Within r²SCAN+rVV10 with HSE06 band edges, P-6m2 NbN(10-10) on Pbcn MgTe2O5(010) (remark: this method failed a lab check: a barrier's change between two metals on one substrate) is found to have an electron barrier of 2.07 eV and a hole barrier of 1.20 eV. titanium nitride (001)/beryllium oxide (11−20) was studied in r²SCAN+rVV10 with HSE06 band edges, where its electron barrier equals 3.76 eV. a vanadium nitride (100) contact to tin dioxide (110) was studied in r²SCAN+rVV10 with HSE06 band edges (remark: this method failed a lab check: a barrier's change between two metals on one substrate), where its electron barrier equals -0.62 eV and its hole barrier equals 3.47 eV. Within r²SCAN with HSE06 band edges, Ti5Sn3 on 4H-SiC(0001) (remark: this method failed its lab check) is found to have an electron barrier of 0.89 eV and a hole barrier of 2.24 eV. Within r²SCAN+rVV10 with HSE06 band edges, Pm-3n V3Sn(111) on Fm-3m Li2Te(111) (remark: this method failed a lab check: a barrier's change between two metals on one substrate) is found to have an electron barrier of 0.89 eV and a hole barrier of 2.03 eV. Within r²SCAN with HSE06 band edges, Ni2B on O-terminated diamond(111) (remark: this method failed its lab check) is found to have an electron barrier of 2.28 eV and a hole barrier of 3.01 eV. a dicobalt silicide (101) contact to boron arsenide (110) was studied in r²SCAN+rVV10 with HSE06 band edges (remark: this method failed a lab check: a barrier's change between two metals on one substrate), where its electron barrier equals 1.22 eV and its hole barrier equals 0.54 eV. Within r²SCAN with HSE06 band edges, copper(II) sulfide/gallium antimonide (001) (remark: this method failed its lab check) is found to have an electron barrier of 0.57 eV and a hole barrier of -0.03 eV. PdCu3 on H-terminated diamond(110) was studied in r²SCAN with HSE06 band edges (remark: this method failed its lab check), where its electron barrier equals 4.83 eV and its hole barrier equals 0.47 eV. Within r²SCAN with HSE06 band edges, Li on 3C-SiC(110) (remark: this method failed its lab check) is found to have an electron barrier of 0.77 eV and a hole barrier of 1.46 eV. monolayer MoTe2 on Mg(0001) was studied in r²SCAN+rVV10 with HSE06 band edges (remark: this method failed a lab check: a barrier's change between two contacts, against spectra), where its electron barrier equals 0.474 eV and its hole barrier equals 0.902 eV. Within r²SCAN with HSE06 band edges, europium/aluminum phosphide (001) (remark: this method failed a lab check: a barrier's change between two contacts on one III–V crystal; this method failed a lab check: a barrier's change between two nitrides or other such compounds on Si or Ge) is found to have an electron barrier of 0.30 eV and a hole barrier of 1.96 eV.